MACE-MPA-0 (machine-learned potential) predicts that NdRu3Si2 (P6/mmm) has a unit-cell volume of 100.8 Å³ and a number of atoms in the cell of 6.

HSE06 predicts that ScIr2CuB2 (Cmmm, #65) has a volume of the conventional unit cell of 148.4 Å³ and a number of atoms in the cell of 12.

r2SCAN gives In4P3Sb (Pmm2, #25) a unit cell volume of 223.0 Å³, a number of formula units Z of 1 and a volume per atom of 27.88 Å³.

r2SCAN predicts that SnNbSe2 (P-6m2) has a unit cell volume (Z = 1) of 95.04 Å³ and a volume per atom of 23.76 Å³.